According to MACE-MPA-0 (machine-learned potential), CuPS₃ [P4₂/mnm] has a volume of the conventional unit cell (Z = 4) of 435.9 Å³.
According to DFT-HSE06, In₃GaSb₄ [R-3m] has a volume of the conventional unit cell (hexagonal axes) of 644.8 Å³ and a number of formula units Z of 3.
According to MACE-MPA-0 (machine-learned potential), Al₇NSb₆ [I-4m2] has a volume of the conventional unit cell of 731.3 Å³ and a number of atoms in the cell of 28.
At the DFT-r2SCAN level, BaCaBe4N4 [P4/nbm] shows a volume of the conventional unit cell (20 atoms) of 237.6 Å³.
According to DFT-PBEsol, MgIn₅O₈ [F-43m] has a volume of the conventional unit cell of 757.3 Å³, a number of formula units Z of 4 and a volume per atom of 13.52 Å³.
According to DFT-r2SCAN, RaGe3 [P63/mmc] has a volume of the conventional unit cell (Z = 2) of 221.7 Å³.
At the DFT-r2SCAN level, PrTa3O9 [P21/m] shows a volume of the conventional unit cell (26 atoms) of 315.1 Å³.
According to DFT-PBEsol, Cu7Ag [Fm-3m] has a volume of the conventional unit cell (Z = 4) of 386.0 Å³.
At the DFT-PBEsol level, Ti₂VSi₆ [C222] shows a volume of the conventional unit cell of 240.0 Å³ and a number of atoms in the cell of 18.
According to DFT-r2SCAN, GdCuO₃ [R-3c] has a volume of the conventional unit cell (hexagonal axes, 30 atoms) of 325.4 Å³ and a volume per atom of 10.85 Å³.
According to PET-OMat-S (machine-learned potential), Ge₈Si₇C [Cm] has a volume of the conventional unit cell of 652.2 Å³ and a number of atoms in the cell of 32.
According to DFT-PBE, Sn4GeS3Te2 [R3m] has a volume of the conventional unit cell (hexagonal axes) of 814.8 Å³ and a number of atoms in the cell of 30.